DFT results

According to N12, a Ge dopant on a Ga site (site 1 of 3) in Ca3Ga5 [P2_1/m, #11] (1 in 20) has a N(E) within ~0.4 eV of EF of 0.380 states/eV per atom.
According to DFT-LDA, OsAl2B2 [P4/mbm, #127] has a N(E) within ~0.4 eV of EF of 0.249 states/eV per atom.
According to DFT-LDA, neutral interstitial O in Zr8NO3 [C2/m, #12] (36-atom cell) has a N(E) within ~0.4 eV of EF of 0.488 states/eV per atom.
According to DFT-LDA, MgCu2O3 [Pmmn] has a N(E) within ~0.4 eV of EF of 0.361 states/eV per atom.
According to r2SCAN meta-GGA, neutral Ba on the Ag site (site 2 of 3) in Ba2Ag4Sn3Bi [P-4m2, #115] (30-atom cell) has a N(E) within ~0.4 eV of EF of 0.449 states/eV per atom.
At the DFT (PBEsol) level, Co substituting for Ni in Na2TiNi2S4 [P-1] (1 in 6) shows a N(E) within ~0.4 eV of EF of 0.579 states/eV per atom, a spin polarisation near the Fermi level of -14.54 %, a total spin moment per cell of 2.827 μB and a max. atomic spin moment ms of 1.297 μB.
At the BEEF-vdW level, Sr2PdIn2Sn4 [I4/mmm, #139] shows a N(E) within ~0.4 eV of EF of 0.489 states/eV per atom.
At the r2SCAN meta-GGA level, the neutral O vacancy (3-fold site) in Ca2FeIrO6 [C2/m, #12] (40-atom cell) (remark: not the ground state; doubtful) shows a N(E) within ~0.4 eV of EF of 0.321 states/eV per atom, a spin polarisation near the Fermi level of -18.61 %, a total spin moment per cell of 22.09 μB and a max. atomic spin moment ms of 3.918 μB.
According to MVS, In5Sn2 [C2/m, #12] has a N(E) within ~0.4 eV of EF of 0.485 states/eV per atom.
At the OFR2 level, ordered W0.75Mo0.25N [Pmn2_1, #31] shows a N(E) within ~0.4 eV of EF of 0.528 states/eV per atom.
According to HSE06 hybrid DFT, Pt2CoPdNi4Si4 [Fmm2] has a N(E) within ~0.4 eV of EF of 0.240 states/eV per atom.
According to BEEF-vdW, Ag3Mn3VS8 [R-3m, #166] (+1.5% biaxial strain in the (0001) plane) has a N(E) within ~0.4 eV of EF of 0.487 states/eV per atom, a spin polarisation near the Fermi level of 41.05 % and a max. atomic spin moment ms of 3.533 μB.